Q: What does PET-OMAD-S (machine-learned potential) give for ordered Mg0.5Cd0.5SiP2 (I-4, #82)?
A: The unit cell volume is 333.0 Å³, the number of atoms in the cell is 16 and the volume per atom is 20.81 Å³.

Q: What does DFT (PBEsol) give for TiZnGa (P63/mmc)?
A: The volume of the unit cell is 88.84 Å³ and the number of atoms in the cell is 6.

Q: What does PET-OMat-S (machine-learned potential) give for tetragonal LaVO4 (I41/amd, #141)?
A: The unit-cell volume is 374.6 Å³ and the number of atoms in the cell is 24.

Task: estimate the r²SCAN+SOC result for PbSnS2 (P4/mmm, #123).
Answer: conventional cell volume (4 atoms) 102.1 Å³ and volume per atom 25.54 Å³

Task: estimate the r²SCAN+rVV10 result for Ba2YAg3Bi4 (P-4m2).
Answer: unit-cell volume 306.8 Å³ and number of atoms in the cell 10

Task: estimate the DFT (PBEsol) result for InSb (P63/mmc, #194).
Answer: volume of the conventional unit cell 110.9 Å³ and number of atoms in the cell 4

Q: What does r2SCAN meta-GGA give for AcAuZn (P63/mmc, #194)?
A: The cell volume is 152.7 Å³, the number of atoms in the cell is 6 and the volume per atom is 25.45 Å³.

Task: estimate the DFT (PBEsol) result for Hf2NO (R-3m).
Answer: conventional cell volume (hexagonal axes, Z = 3) 136.5 Å³ and volume per atom 11.38 Å³

Q: What does PBEsol+D3(BJ) give for Ba3As2S8 (P-3m1, #164)?
A: The unit-cell volume (Z = 1) is 324.0 Å³.

Task: estimate the rev-vdW-DF2 result for CaOCl (C2/m, #12).
Answer: volume of the conventional unit cell 233.4 Å³, number of formula units Z 4 and volume per atom 19.45 Å³

Q: What does PBEsol+U give for Li2ZnGeS4 (I-42m, #121)?
A: The unit cell volume is 310.7 Å³ and the number of atoms in the cell is 16.

Q: What does r2SCAN meta-GGA give for InN (P63/mmc, #194)?
A: The cell volume is 51.44 Å³, the number of formula units Z is 2 and the volume per atom is 12.86 Å³.